formula & symmetry & theory & result \\
\hline
BiCs2I6Li & Fm-3m & DFT (PBEsol) & unit cell volume 1681 Å³; number of formula units Z 4; volume per atom 42.02 Å³ \\
monocalcium aluminate & R-3m & DFT (r2SCAN) & volume of the unit cell (hexagonal axes) 235.8 Å³; number of formula units Z 3 \\
Ga2P2PaTh2 & R-3m & DFT (r2SCAN) & unit-cell volume (hexagonal axes) 485.1 Å³; number of atoms in the cell 21 \\
CsGe2Sc2 & I4/mmm & r2SCAN+rVV10 & unit-cell volume 321.7 Å³; number of formula units Z 2; volume per atom 32.17 Å³ \\
CdLa2Ni2 & Cmmm & r2SCAN+rVV10 & unit cell volume (Z = 2) 225.7 Å³; volume per atom 22.57 Å³ \\
CMo3Os2 & P4132 & DFT (r2SCAN) & unit cell volume (24 atoms) 322.6 Å³ \\
YScHfSe5 & C2 & r2SCAN+rVV10 & unit cell volume 4218 Å³; number of atoms in the cell 160 \\
GeSSe & Pmn21 & rev-vdW-DF2 & volume of the unit cell (12 atoms) 259.8 Å³; volume per atom 21.65 Å³ \\
HfTiS4 & Imma & DFT-LDA & cell volume V (24 atoms) 467.0 Å³; volume per atom 19.46 Å³ \\
In4La4SSe & C2/m & SevenNet-l3i5 (machine-learned potential) & unit cell volume 588.1 Å³; number of formula units Z 2 \\
CaGa2Y & P4/mmm & DFT (r2SCAN) & cell volume 93.80 Å³; number of formula units Z 1 \\
FeNi2Pt & P4/mmm & PET-OMat-S (machine-learned potential) & cell volume 49.63 Å³; number of formula units Z 1 \\
AlGa2In2P4Sb & Pm & MACE-MPA-0+D3(BJ) (machine-learned potential) & unit-cell volume (20 atoms) 477.1 Å³ \\
Ba2CoAgN2 & Pmmm & PET-OMat-S (machine-learned potential) & volume of the unit cell (6 atoms) 124.9 Å³; volume per atom 20.82 Å³ \\
Pt2Tm & Fd-3m & rev-vdW-DF2 & cell volume 438.5 Å³; number of formula units Z 8 \\
Hf2S4Se2Ti & P3m1 & r2SCAN+D3(BJ) & unit-cell volume (9 atoms) 198.9 Å³ \\
Ba3O6RhSc & R-3c & DFT (r2SCAN) & conventional cell volume (hexagonal axes, 66 atoms) 1014 Å³ \\
AuBaGe & P-6m2 & DFT (r2SCAN) & cell volume V 84.75 Å³; number of formula units Z 1 \\
Ag5Pd & Cmmm & DFT (PBEsol) & unit cell volume (12 atoms) 194.8 Å³; volume per atom 16.24 Å³ \\
PdTi8 & I4/mmm & DFT (r2SCAN) & unit-cell volume 299.4 Å³; number of formula units Z 2 \\
N2ZnZr & P63/mmc & DFT (r2SCAN) & cell volume V (Z = 2) 112.7 Å³ \\
Al2BaO6Ti & R32 & PBEsol+U & volume of the unit cell (hexagonal axes, Z = 3) 319.8 Å³ \\
GaO8SbTa2 & P2 & hybrid DFT (HSE06) & unit cell volume (Z = 1) 143.5 Å³ \\
AuS2Y & P3m1 & DFT (PBE) & cell volume (4 atoms) 98.70 Å³; volume per atom 24.68 Å³ \\